Simulation summary

We ran DFT-PBEsol on Co2NbGe2 (I4/mmm) and found that its cell volume is 135.4 Å³, its number of atoms in the cell is 10 and its volume per atom is 13.54 Å³.

We ran DFT-PBEsol on HfZr₅N₈ (R3̄m) and found that its cell volume V (hexagonal axes) is 559.5 Å³ and its number of formula units Z is 3.

When HgIn₄P₄Te (R3m) is calculated with DFT-PBEsol, the conventional cell volume (hexagonal axes, Z = 3) is 808.8 Å³.

We ran DFT-r2SCAN on CsTi₃GeBi₄ (P6/mmm) and found that its conventional cell volume is 274.8 Å³, its number of atoms in the cell is 9 and its volume per atom is 30.53 Å³.

When Y₄Rh₃Pd (P4/mmm) is calculated with DFT-r2SCAN, the cell volume V is 162.3 Å³, the number of atoms in the cell is 8 and the volume per atom is 20.29 Å³.

When KHBr2 (R-3m) is calculated with DFT-HSE06, the unit cell volume (hexagonal axes) is 449.0 Å³ and the number of formula units Z is 3.

We ran WC on LaPt₂Si₂ (P4/nmm) and found that its volume of the unit cell is 181.7 Å³, its number of atoms in the cell is 10 and its volume per atom is 18.17 Å³.

When MgHg₄SeTe₄ (Imm2) is calculated with DFT (LDA), the conventional cell volume is 648.1 Å³ and the number of formula units Z is 2.

We ran DFT-PBEsol on TiMoGe₂Si₂ (C2) and found that its volume of the unit cell is 172.1 Å³ and its number of formula units Z is 2.

We ran DFT-r2SCAN on Pm₂TbHoN₄ (P2/m) and found that its volume of the unit cell (8 atoms) is 124.8 Å³.

When Ba2HfOS3 (Immm) is calculated with DFT-PBEsol, the volume of the conventional unit cell is 330.4 Å³, the number of atoms in the cell is 14 and the volume per atom is 23.60 Å³.

We ran DFT-r2SCAN on MgAg2Sn (Fm-3m) and found that its volume of the conventional unit cell (Z = 4) is 311.5 Å³.

When In5GaP3Sb3 (Pmm2) is calculated with DFT-PBEsol, the volume of the conventional unit cell (Z = 1) is 345.4 Å³.

We ran DFT-HSE06 on Na₅Li₃ (Im3̄m) and found that its cell volume V is 499.8 Å³ and its number of atoms in the cell is 16.

When K₃TaS₄ (Cmc2₁) is calculated with DFT-PBE, the unit cell volume is 979.5 Å³ and the number of atoms in the cell is 32.

We ran DFT-r2SCAN on Li₂MnReO₆ (R3) and found that its unit cell volume (hexagonal axes) is 587.4 Å³ and its number of formula units Z is 6.

When Cu₂PbTe₃ (Imm2) is calculated with r2SCAN+SOC, the unit-cell volume is 357.0 Å³ and the number of formula units Z is 2.

We ran DFT-PBEsol on LaYCdZn (P4mm) and found that its volume of the conventional unit cell (Z = 1) is 100.1 Å³ and its volume per atom is 25.02 Å³.

We ran r2SCAN+rVV10 on Cs₂NaInBi₂ (Ibam) and found that its cell volume V (24 atoms) is 973.0 Å³.

When LaErCu₂Si₂ (P3̄m1) is calculated with DFT-r2SCAN, the unit cell volume (6 atoms) is 118.0 Å³.

We ran DFT-PBEsol on AlTe (Fm3̄m) and found that its cell volume V (Z = 4) is 193.8 Å³.

We ran PET-OMAD-S (machine-learned potential) on GeIn₂S₂Te₂ (I4̄m2) and found that its cell volume is 361.7 Å³ and its number of atoms in the cell is 14.

When Hf₃TiW₄As₈ (Cm) is calculated with DFT-PBEsol, the unit cell volume (32 atoms) is 553.5 Å³.

We ran DFT-r2SCAN on CaMoB₃ (P2₁/m) and found that its unit cell volume (Z = 2) is 115.1 Å³.

We ran PET-MAD-S 1.6 (machine-learned potential) on t-ZrO₂ and found that its volume of the conventional unit cell is 67.85 Å³ and its number of atoms in the cell is 6.

We ran DFT-r2SCAN on Y₃Ni₂Ga₇ (Cmmm) and found that its unit cell volume (Z = 2) is 438.0 Å³ and its volume per atom is 18.25 Å³.

We ran DFT-r2SCAN on wolframite-type MnMoO4 (P2/c) and found that its unit cell volume is 135.1 Å³, its number of atoms in the cell is 12 and its volume per atom is 11.26 Å³.

We ran PET-MAD-S 1.6+D3(BJ) (machine-learned potential) on SbAlPAs (P3m1) and found that its volume of the conventional unit cell (Z = 1) is 109.8 Å³ and its volume per atom is 27.46 Å³.

We ran MACE-MPA-0 (machine-learned potential) on MnFe₄Co₂Pt (I4/mmm) and found that its cell volume (16 atoms) is 198.9 Å³.

We ran PET-OMat-S (machine-learned potential) on CdZnS₂ (P6₃mc) and found that its unit cell volume is 184.7 Å³ and its number of formula units Z is 2.

We ran rev-vdW-DF2 on BN (P6̄m2) and found that its cell volume V (Z = 2) is 35.64 Å³.

When La2S2HF (Pmmn) is calculated with DFT-r2SCAN, the cell volume V (Z = 2) is 227.3 Å³.